Calculated properties

CuGa<sub>2</sub>Si<sub>2</sub> (space group P-3m1, No. 164) by PET-MAD, harmonic, on a structure that the potential relaxed and DFT didn't → ratio of the lowest phonon gap's upper edge to its lower (1 if there is no gap) by a learned potential 1, zero-point energy by a learned potential 40.6 meV per atom, vibrational entropy at 298 K by a learned potential 147.0 J/(mol K)
magnesium ferrite (MgFe<sub>2</sub>O<sub>4</sub>) (space group Cmcm, No. 63) by a learned potential, harmonic, on a structure that the potential relaxed and DFT didn't → ratio of the lowest phonon gap's upper edge to its lower (1 if there is no gap) by a learned potential 1, zero-point energy by a learned potential 67.1 meV per atom, vibrational entropy at 298 K by a learned potential 120.4 J/(mol K) [experiment: MgFe2O4 (α, cubic, Fd-3m): standard entropy = 124 J/(mol K)]
Ag<sub>2</sub>CdSnTe<sub>4</sub> (space group I-42m, No. 121) by a learned potential, harmonic, on a structure that the potential relaxed and DFT didn't → ratio of the lowest phonon gap's upper edge to its lower (1 if there is no gap) by a learned potential 1.17, zero-point energy by a learned potential 19.4 meV per atom, vibrational entropy at 298 K by a learned potential 380.8 J/(mol K)
FeSi<sub>3</sub> (space group P2/m, No. 10) by PET-MAD, harmonic, on a structure that the potential relaxed and DFT didn't → ratio of the lowest phonon gap's upper edge to its lower (1 if there is no gap) by a learned potential 1, zero-point energy by a learned potential 54.6 meV per atom, vibrational entropy at 298 K by a learned potential 79.6 J/(mol K)
MnCoGa (space group I4mm) by a learned potential, harmonic, on a structure that the potential relaxed and DFT didn't → ratio of the lowest phonon gap's upper edge to its lower (1 if there is no gap) by a learned potential 1, zero-point energy by a learned potential 34.0 meV per atom, vibrational entropy at 298 K by a learned potential 91.5 J/(mol K)
KGdFe<sub>2</sub>Ti<sub>4</sub>O<sub>12</sub> (space group P4<sub>2</sub>mc, No. 105) by a learned potential, harmonic, on a structure that the potential relaxed and DFT didn't → ratio of the lowest phonon gap's upper edge to its lower (1 if there is no gap) by a learned potential 1, zero-point energy by a learned potential 65.5 meV per atom, vibrational entropy at 298 K by a learned potential 374 J/(mol K)
Cu<sub>4</sub>WO<sub>5</sub> (space group Cm, No. 8) by PET-MAD, harmonic, on a structure that the potential relaxed and DFT didn't → ratio of the lowest phonon gap's upper edge to its lower (1 if there is no gap) by a learned potential 1.22, zero-point energy by a learned potential 59.8 meV per atom, vibrational entropy at 298 K by a learned potential 266 J/(mol K)
KCaBiCl6 (space group P-31c) by a learned potential, harmonic, on a structure that the potential relaxed and DFT didn't → ratio of the lowest phonon gap's upper edge to its lower (1 if there is no gap) by a learned potential 1.08, zero-point energy by a learned potential 25.6 meV per atom, vibrational entropy at 298 K by a learned potential 369.9 J/(mol K)
Sc<sub>9</sub>Mo<sub>11</sub>Ge<sub>4</sub>Si<sub>12</sub> (space group Pm, No. 6), element: Ge by a learned potential, harmonic, on a structure that the potential relaxed and DFT didn't → ratio of the lowest phonon gap's upper edge to its lower (1 if there is no gap) by a learned potential 1.02, zero-point energy by a learned potential 47.0 meV per atom, vibrational entropy at 298 K by a learned potential 846 J/(mol K), mean frequency of Ge's vibrations by a learned potential 215 cm⁻¹, root-mean-square displacement of Ge along one axis at 298 K by a learned potential 0.060 Å
CaIn2TiO6 (space group Pc) by PET-MAD, harmonic, on a structure that the potential relaxed and DFT didn't → ratio of the lowest phonon gap's upper edge to its lower (1 if there is no gap) by a learned potential 1.02, zero-point energy by a learned potential 63.4 meV per atom, vibrational entropy at 298 K by a learned potential 195 J/(mol K)
ZnBeO2 (space group Pna21) by a learned potential, harmonic, on a structure that the potential relaxed and DFT didn't → ratio of the lowest phonon gap's upper edge to its lower (1 if there is no gap) by a learned potential 1.42, zero-point energy by a learned potential 88.3 meV per atom, vibrational entropy at 298 K by a learned potential 54.4 J/(mol K)
Al2Si2O7 (space group C2/c) by a learned potential, harmonic, on a structure that the potential relaxed and DFT didn't → ratio of the lowest phonon gap's upper edge to its lower (1 if there is no gap) by a learned potential 1.06, zero-point energy by a learned potential 101.8 meV per atom, vibrational entropy at 298 K by a learned potential 130 J/(mol K) [experiment: Al2Si2O7 (metakaolinite): standard entropy = 32.8 cal/(mol K) (298 K)]